DFT-PBEsol gives ScF3 (space group No. 62) a density of 3.98 g/cm³. Measurements on it find a density of 4 g/cm³ (ScF3(II), orthorhombic, X-ray density, metastable phase made at 100 kbar).

DFT (r2SCAN) gives LaKS2 (space group No. 166) a density of 3.45 g/cm³, an energy above competing phases of -127 meV/atom and a cohesive energy of 4.87 eV/atom.

r²SCAN+rVV10 gives InPtI7 (space group No. 2) (without spin polarization) a density of 5.63 g/cm³ and a cohesive energy of 2.42 eV/atom.

DFT (r2SCAN) predicts that Ir3ThSi2 (space group No. 191) has a density of 14.48 g/cm³, an energy above competing phases of 197 meV/atom, a cohesive energy of 6.97 eV/atom and a states at Fermi level of 0.69 per eV per atom.

DFT (r2SCAN) predicts that CaGeF (space group No. 166) has a density of 3.92 g/cm³ and a cohesive energy of 4.65 eV/atom.

r²SCAN+U gives V2BeF6 (space group No. 4) a density of 3.54 g/cm³.

DFT (r2SCAN) gives BaNd2MnS5 (space group I4/mcm) a density of 4.94 g/cm³ and an energy above competing phases of 7 meV/atom.

DFT (r2SCAN) gives TlPt4Gd (space group No. 216) a density of 16.97 g/cm³, an energy above competing phases of -49 meV/atom, a cohesive energy of 5.58 eV/atom and a states at Fermi level of 0.51 per eV per atom.

r²SCAN+rVV10 gives Mo2W3Se6Cl6 (space group No. 157) a density of 6.48 g/cm³, an energy above competing phases of 12 meV/atom and a cohesive energy of 4.51 eV/atom.

DFT (r2SCAN) gives FeNpO4 (space group P2/c) a density of 8.49 g/cm³, an energy above competing phases of 88 meV/atom and a cohesive energy of 5.95 eV/atom.

DFT-PBEsol predicts that SnRe47 (space group No. 189) has a density of 20.95 g/cm³ and a states at Fermi level of 0.81 per eV per atom.

r²SCAN+rVV10 predicts that BiBaO2Br (space group No. 141) has a density of 6.60 g/cm³, an energy above competing phases of 34 meV/atom and a cohesive energy of 4.55 eV/atom.

r²SCAN+rVV10 gives VLiF6 (space group No. 148) a density of 3.16 g/cm³, an energy above competing phases of -62 meV/atom and a cohesive energy of 4.56 eV/atom.

DFT (r2SCAN) gives PtIr2Fe2Mn (space group No. 12) a density of 14.90 g/cm³, a cohesive energy of 5.72 eV/atom and a states at Fermi level of 0.528 per eV per atom.

DFT-PBE gives CoEuO3 (space group No. 221) a density of 7.88 g/cm³, an energy above competing phases of 61 meV/atom, a cohesive energy of 5.16 eV/atom and a states at Fermi level of 1.52 per eV per atom.

r²SCAN+rVV10 predicts that NaI7O18 (space group No. 143) has a density of 5.15 g/cm³ and a cohesive energy of 2.80 eV/atom.